| compound | space group | case | method | formation energy [eV] |
|---|---|---|---|---|
| sodium lithium rhodium hydride (Na2LiRhH6) | P-3m1, no. 164 | neutral native Li interstitial, 60-atom cell, from the pure elements | PBEsol | 0.3 |